Computed values

Ba₂ZnSi₂O₇ in C2/c, #15, F(O) center, Wyckoff position 8f (0.11, 0.13, 0.13), at the chemical potential limit most favorable to the defect
functional: r²SCAN with HSE06 band edges
formation energy with Fermi level at valence band top (charge +1): -2.42 eV
formation energy with Fermi level at valence band top (charge -1): 7.48 eV

TmSb in Fm-3m, (111) surface, ending in half a plane of Tm over Sb
functional: r²SCAN+rVV10
tensile surface stress averaged over directions: -0.8 N/m

strontium niobium oxide (Sr₅Nb₄O₁₅) in P-3c1, #165, (10-10) surface plane, O-terminated, with Sr₂NbO₂ beneath, from the bulk band edges
functional: r2SCAN
surface electron affinity: 2.77 eV

K4NaU3O12 in Im-3m
functional: HSE06
sizes of the largest moments within atomic spheres (O): 0.10 μB